## Be2F5NO2 in C2, No. 5
optB86b-vdW results
net moment: 0.00 μB per formula unit

## BiNiO3 in R3, No. 146
r2SCAN+U results
net moment: 0.00 μB per formula unit

## CaGaN in P4/nmm, No. 129
DFT-r2SCAN results
net moment: 0.00 μB per formula unit

## As2Sn2Sr in R-3m, No. 166
DFT-HSE06 results
net moment: 0.00 μB per formula unit

## CHf3S3 in R3m, No. 160
DFT-r2SCAN results
net moment: 0.00 μB per formula unit

## Al3PS3 in Pm, No. 6
DFT-r2SCAN results
net moment: 0.00 μB per formula unit

## AgFeGa2Ir4 in P4/mmm, No. 123
DFT-PBEsol results
remark: another spin order may be lower
net moment: 4.11 μB per formula unit

## MgNi2O3 in C2/m
WC results
net moment: 0.00 μB per formula unit

## CsMnO6Os in P-31m, No. 162
DFT-r2SCAN results
remark: another spin order may be lower
net moment: 2.14 μB per formula unit

## BaBr6NaNp in P-31c, No. 163
r2SCAN+U results
net moment: 4.00 μB per formula unit

## F8KRbV2 in Pmmn, No. 59
PBE+U results
net moment: 0.00 μB per formula unit

## AgIrTe4 in P2/m, No. 10
r2SCAN+rVV10 results
net moment: 0.00 μB per formula unit

## SnS2 in P-3
r2SCAN+rVV10 results
net moment: 0.00 μB per formula unit

## B6Co12GaMg2Ni8 in Fm-3m, No. 225
DFT-r2SCAN results
net moment: 20.05 μB per formula unit

## AlLuZn in Imma, No. 74
DFT-PBE results
net moment: 0.00 μB per formula unit

## MgNi2O4 in I41/a, No. 88
r2SCAN+U results
net moment: 2.00 μB per formula unit